Calculated properties

| crystal | symmetry | system | method | remark | result |
|---|---|---|---|---|---|
| Y$_5$RhAu$_2$ | Pbam | - | r²SCAN | - | resistivity times mean free path along worst axis 36.1 ×10⁻¹⁶ Ω m² |
| Ni$_3$IrPt$_4$ | I4/mmm | - | r²SCAN | - | site moments (Ir) 0.18 μB; site moments (Pt) 0.25 μB |
| BaPbOsO6 | P312 | - | r²SCAN | - | energy above hull 38 meV/atom; cohesive energy 4.93 eV/atom; density 6.86 g/cm³; formation energy with spin-orbit coupling -1.559 eV/atom |
| Ti$_2$Ta$_5$ | I4/mmm | (100) face, 4.9 Å thick layer | r²SCAN | - | density of states within about 0.2 eV of the Fermi level 0.992 states/eV per atom |
| InGaAl4P6 | P1 | - | WC | - | hole mass (harmonic mean over directions) 0.300 m_e |
| BaAg2ZnF8 | P-1 | - | HSE06 | - | sizes of the largest moments within atomic spheres (Ag) 0.61 μB |
| La$_3$Ir$_4$Ge$_4$ | Immm | - | r²SCAN | - | volume 20.6 Å³/atom |
| Ta$_2$FeB$_2$ | P4/mbm | - | PBEsol | - | current weighted mean free path at 300 K 5.6 nm; size of the currents spin polarisation 0.0 % |
| MnAu$_6$ | P4/mmm | - | r²SCAN | - | mean Bader charge (Mn) 1.10 e; mean Bader charge (Au) -0.18 e |
| LiVO(PO$_4$) (lithium vanadyl phosphate) | Pnma | (001) face, terminated by half a layer of O over V, O, P, Li$_2$O$_4$, P, O, V and 4 O | r²SCAN+U | - | surface energy 0.69 J/m2 |
| TbPtAl | Pnma | - | r²SCAN | metallic, and in good metals electrons carry most of the heat | bulk over shear modulus 3.14; longitudinal sound speed 4.02 km/s; transverse sound speed 1.90 km/s; mean sound speed 2.14 km/s; Debye temperature 236 K; minimum lattice thermal conductivity 0.60 W/(m K) |
| TiNi$_5$Zn$_2$ | I4/mmm | - | r²SCAN | - | field gradient Vzz (Ti) -0.69 ×10²¹ V/m²; field gradient's asymmetry (Ti) 0.00; quadrupole coupling size (Ti) 4.13 MHz; highest NQR line (Ti) 0.885 MHz; field gradient Vzz (Zn) -1.85 ×10²¹ V/m²; field gradient's asymmetry (Zn) 0.00 |
| ordered LiGa$_{0.75}$Al$_{0.25}$Ge | P$\bar{4}$m2 | - | PBEsol | - | bulk modulus 57 GPa |
| BaCdGa$_4$O$_8$ | P$\bar{3}$1m | - | r²SCANh, of the electrons alone, at long wavelengths | - | birefringence 0.034; refractive index 1.863 |
| WS$_2$ (tungsten disulfide) | P6$_3$/mmc | V$_{S}$-mediated Se$_{S}$ diffusion, bulk 2H, q=0 | HSE06 | At the highest saddle the closed shell isn't the lowest electronic state; If the spin changes on the way, to 2 unpaired electrons, the barrier in r2SCAN could be as low as 3.18 eV; If the spin changes on the way, to 2 unpaired electrons, the barrier in HSE06 could be as low as 3.23 eV | migration barrier (within the (0 0 1) plane) 3.47 eV; top of the highest hop in which the guest moves 3.08 eV |
| Rb$_2$PtSeS | Imm2 | - | r²SCAN+rVV10 | - | energy above hull 6 meV/atom; cohesive energy 3.79 eV/atom; density 5.82 g/cm³; formation energy with spin-orbit coupling -1.062 eV/atom |